rhombohedral Ba2BiSbO6, biaxially strained by -0.5% in the (0001) plane
functional: DFT-HSE06
calculated electronic band gap: 2.9 eV

cubic Ba2BiScO6 [Fm-3m], electron carriers
functional: r2SCAN with spin–orbit coupling
Seebeck coefficient at 600 K and a carrier concentration of 1e+18 cm⁻³: -612 uV/K
Seebeck coefficient at 600 K and a carrier concentration of 1e+19 cm⁻³: -414 uV/K
Seebeck coefficient at 600 K and a carrier concentration of 1e+20 cm⁻³: -225 uV/K
Seebeck coefficient at 600 K and a carrier concentration of 1e+21 cm⁻³: -79 uV/K